In₅HfN₆ (C2/m) was studied in PET-OMat-S (machine-learned potential) (remark: without LO-TO splitting), where its highest phonon wavenumber at q = 0 (without LO–TO splitting) equals 503 1/cm. BaZr(BO3)2 (R-3) was studied in DFT-r2SCAN (remark: without LO-TO splitting), where its highest phonon wavenumber at q = 0 (without LO–TO splitting) equals 1254 1/cm.